First-principles data

Formula  Space group  Theory  Volume of the unit cell (Z = 2) [Å³]
tetragonal LaRhBN  No. 129  vdW-DF-cx  111.3